According to HSE06, BaSO4 (I41/amd) has a calculated band gap of 7.7 eV.